{"compound": "InGa5NPBi4", "space_group": "Pmm2", "method": "r2SCAN", "unit cell volume (Z = 1) [Å³]": 316.4, "volume per atom [Å³]": 26.37}
{"compound": "PbSnSi", "space_group": "P-3m1", "method": "HSEsol+SOC", "unit cell volume (Z = 2) [Å³]": 182.6}
{"compound": "Pb3Pa", "space_group": "Pm-3m", "method": "PBEsol", "unit cell volume [Å³]": 106.4, "number of formula units Z": 1}
{"compound": "W2Os5BeB2", "space_group": "P4/mbm", "method": "r2SCAN", "unit cell volume [Å³]": 241.0, "number of atoms in the cell": 20, "volume per atom [Å³]": 12.05}
{"compound": "PtGa2SiS6", "space_group": "P21/c", "method": "r2SCAN+rVV10", "unit cell volume (40 atoms) [Å³]": 828.8}
{"compound": "NbZr", "space_group": "Cmmm", "method": "PBEsol", "unit cell volume (Z = 2) [Å³]": 77.59}
{"compound": "AlTa", "space_group": "P-6m2", "method": "LDA", "unit cell volume [Å³]": 33.05, "number of formula units Z": 1}
{"compound": "Zn3Hg4CdTe8", "space_group": "P3m1", "method": "r2SCAN+D4", "unit cell volume (16 atoms) [Å³]": 518.5, "volume per atom [Å³]": 32.41}
{"compound": "Cd4AsP7", "space_group": "P2", "method": "r2SCAN", "unit cell volume [Å³]": 273.4, "number of formula units Z": 1}
{"compound": "AlGa2InAs4", "space_group": "C2/m", "method": "HSE06", "unit cell volume [Å³]": 318.4, "number of formula units Z": 2}
{"compound": "AlAgS2", "space_group": "R-3m", "method": "SCAN+rVV10", "unit cell volume (hexagonal axes) [Å³]": 231.0, "number of formula units Z": 3, "volume per atom [Å³]": 19.25}
{"compound": "In3AlAg6", "space_group": "Cm", "method": "PBEsol", "unit cell volume [Å³]": 368.8, "number of formula units Z": 2}
{"compound": "RhScH4", "space_group": "Cmcm", "method": "r2SCAN", "unit cell volume (Z = 4) [Å³]": 196.8}
{"compound": "AgCo", "space_group": "P-6m2", "method": "EAM (force field)", "unit cell volume (Z = 1) [Å³]": 28.56}
{"compound": "CuW7", "space_group": "C2/m", "method": "r2SCAN", "unit cell volume (Z = 2) [Å³]": 248.2}
{"compound": "ZnPtSi", "space_group": "F-43m", "method": "SG4", "unit cell volume (12 atoms) [Å³]": 193.3}